Computed values

Within HSE06, Mg replacing Cu in Cu2ZnGeTe3S (Cm) is found to have an ε(+1/0) − E_v of 0.46 eV and a donor ionization energy (+1/0) of 0.02 eV. GdAgZnP2 (P3m1) was studied in r²SCAN, where its computed E_g (direct) equals 0.87 eV. Within AM05, ordered Ga0.2Sc0.8N (Imm2) is found to have a computed direct gap E_g,dir of 2.531 eV. LaBr2Cl (P2_1/m) was studied in r2SCAN+rVV10, where its V_zz(La) equals -3.17 ×10²¹ V/m², its (V_xx − V_yy)/V_zz at the La site equals 0.75, its magnitude of C_Q(La) equals 15.8 MHz, its frequency of the uppermost La NQR line equals 3.18 MHz, its V_zz(Cl) equals -4.54 ×10²¹ V/m² and its (V_xx − V_yy)/V_zz at the Cl site equals 0.44. Within r²SCAN, the (100) surface of CuTa2O6 (Imm2) (8.5 Å film) is found to have a maximum local spin moment of 0.636 Bohr magnetons. Pr2(CO3)3 (I2_13) was studied in r²SCAN, where its enthalpy of formation equals -2.41 eV per atom. In experiments on Pr2(CO3)3 (phase not stated), the formation enthalpy is -768 kcal/mol, or -2.38 eV/atom (single crystal, 298 K). MgAu5Bi (P4/mmm) was studied in r²SCAN, where its reflectivity (450 nm) equals 66 %, its reflectivity (550 nm) equals 74 %, its reflectivity (633 nm) equals 78 % and its reflectivity (650 nm) equals 78 %. Within r2SCAN+U, AgCuPd2F8 (C2/m) is found to have a resistivity × MFP, worst axis of 103 ×10⁻¹⁶ Ω m² and a charge-current spin polarization P_j of 100 %. Within PBEsol, β-MoGe2 (+1.6% [110] uniaxial strain) is found to have a DOS within ~0.2 eV of E_F of 0.223 states/eV per atom, a Fermi-surface average of v_F of 3.933 10⁵ m/s, an E(ε) − E(0) of 4.115 meV per atom and a uniaxial normal stress (compression negative) of 5.637 GPa. Within r²SCAN, Ag6ZnAl3 (P2_1/m) is found to have a V_zz(Zn) of 0.67 ×10²¹ V/m², a (V_xx − V_yy)/V_zz at the Zn site of 0.37, a magnitude of C_Q(Zn) of 1.96 MHz and a frequency of the uppermost Zn NQR line of 0.574 MHz. a (011)-oriented Mg5ZrPd6 surface (Immm) (top layer a half-occupied layer of Mg, then Pd, Mg, Pd, Mg, Pd and Zr) was studied in r²SCAN, where its specific surface energy equals 1.33 J/m2. Within PBE0, B replacing Si complexed with Mg replacing Si in α-quartz SiO2 (P3_221) is found to have an acceptor ionization energy (0/-1) of 3.66 eV and an ε(-1/-2) − E_v of 3.80 eV. 3R-MoS2 (R3m) (+1.5% shear strain between [1-100] and [0001]) was studied in non-SCC DFTB+LJ (tight binding) (remark: doubtful), where its electron effective mass m* equals 0.85 m₀. Experimentally, MoS2 (P63/mmc) has an electron mass of 0.85 m_e (approximate, electron-doped surface layer, density of order 1e13 cm-2, ARPES). ThICl3 (C2/m) was studied in r2SCAN+rVV10, where its Cl 3p-band center vs. VBM (occupied states) equals -2.28 eV. Within r²SCAN, Ba2Pd4ZnIn3 (P-4m2) is found to have a Ba 5p orbital occupancy per atom of 6.0, a Ba 5p-band center vs. E_F (occupied states) of -13.67 eV, a Pd 4d orbital occupancy per atom of 9.5, a Pd 4d-band center vs. E_F (occupied states) of -2.91 eV, a Zn 3d orbital occupancy per atom of 10 and a Zn 3d-band center vs. E_F (occupied states) of -7.22 eV. Within r2SCAN+SOC, C19H15F3N2 (P-1) is found to have a valence-band spin splitting of 0.00 meV, a valence-band spin-splitting coefficient α of 0.00 eV Å, a conduction band spin-splitting energy of 0.00 meV and a CB spin-splitting coefficient α of 0.00 eV Å. Within r²SCAN, ZrTi2Ni2Pd2As4 (Pm) is found to have an electronic DOS at the Fermi energy of 0.14 per eV per atom. Within r2SCAN+rVV10, ZrSnS3 (P2_1/m) is found to have a G of 18.3 GPa, a tensile modulus of 46.5 GPa, a Poisson's coefficient ν of 0.27, a density of 4.23 g cm⁻³, a K of 29.5 GPa and a Ranganathan–Ostoja-Starzewski anisotropy index of 2.2. In experiments on ZrSnS3 (orthorhombic, Pnma), the density is 4.302 g/cm³ (calculated from X-ray cell). C2H9N4O4P (Cc) was studied in r2SCAN+SOC, where its E_g (r2SCAN+SOC) equals 5.44 eV. a (10-11)-oriented InSiO3 surface (P-31m) (top layer O, then O and In, from the bulk band edges) was studied in HSE06, where its CBM depth below vacuum equals 3.19 eV. Within PBEsol, Ba2ScRuO6 (Fm-3m) (remark: not the ground state; without LO-TO splitting) is found to have a highest optical phonon frequency at Γ of 754 cm^-1. Within HSE06, the (100) surface of TiSi2O6 (C2/c) (ending in O over Ti, from the bulk band edges) is found to have a VBM depth below vacuum of 9.22 eV. Within r2SCAN with HSE06 band edges, Si replacing Al in Bi2Al4O9 (Pbam) (Wyck. 4h, x/a = 0.15, y/b = 0.66, z/c = 0.5) (remark: further charges may be stable) is found to have a zero-phonon line for hole capture in charge state 0 of 3.48 eV, a relaxation energy for hole capture in charge state 0 of 1.04 eV, a ⟨ħω⟩ (h⁺ capture, initial q = 0) of 45 meV, a lower bound on the electron–phonon coupling strength (Huang–Rhys S) for hole capture at defect charge 0 of 23.3, a classical activation barrier to radiationless hole capture at a centre of charge 0 of 1.42 eV and a vertical emission energy for radiative hole capture by the 0 state of 2.44 eV. Within PBEsol, Dy4Ni4BiSb3 (P-43m) (remark: doubtful) is found to have a DOS within ~0.4 eV of E_F of 2.029 states/eV per atom.